Computed values

Compound & Symmetry & Theory & Result \\
\hline
YAl2Sn2 & Cmcm & r2SCAN & conventional cell volume (20 atoms) 443.4 Å³ \\
Se4I4Br3Cl & P1 & r2SCAN+D3(BJ) & volume of the conventional unit cell (12 atoms) 442.4 Å³; volume per atom 36.87 Å³ \\
ScNi2Ga & Fm-3m & r2SCAN & cell volume V (16 atoms) 214.6 Å³ \\
Rh6In2Si & Fm-3m & r2SCAN & unit-cell volume (36 atoms) 562.0 Å³ \\
Sn5SbTe4 & R-3m & r2SCAN+rVV10 & conventional cell volume (hexagonal axes) 922.5 Å³; number of formula units Z 3; volume per atom 30.75 Å³ \\
MnMo2O4 & I4_1/amd & r2SCAN+U+rVV10 & unit cell volume (Z = 4) 348.6 Å³ \\
rhombohedral lanthanum oxyfluoride & R-3m & PET-MAD-S 1.6 (machine-learned potential) & volume of the unit cell (hexagonal axes, 18 atoms) 286.5 Å³ \\
CuCrF5 & P-1 & r2SCAN+U & unit cell volume (Z = 1) 85.47 Å³; volume per atom 12.21 Å³ \\
Bi2Sn2Te3 & R-3m & rev-vdW-DF2 & unit cell volume (hexagonal axes, Z = 3) 690.9 Å³ \\
NbIrCuAl & P4/nmm & PBEsol & unit cell volume (8 atoms) 113.2 Å³; volume per atom 14.15 Å³ \\
AgTaWO6 & R3 & r2SCAN+rVV10 & volume of the unit cell (hexagonal axes) 344.0 Å³; number of atoms in the cell 27 \\
CrMnCo4Al2 & P4/mmm & r2SCAN & unit-cell volume 90.89 Å³; number of formula units Z 1 \\
diamond-cubic germanium & - & RPBE & unit cell volume 203.4 Å³; number of atoms in the cell 8 \\
W2MoSi3Ge3 & C2 & PET-MAD-S 1.6+D3(BJ) (machine-learned potential) & unit cell volume 249.3 Å³; number of atoms in the cell 18 \\
BaSnNb2O6 & P4/mmm & PBEsol & conventional cell volume 133.0 Å³; number of formula units Z 1 \\
alpha-titanium & - & r2SCAN & conventional cell volume 34.69 Å³; number of atoms in the cell 2 \\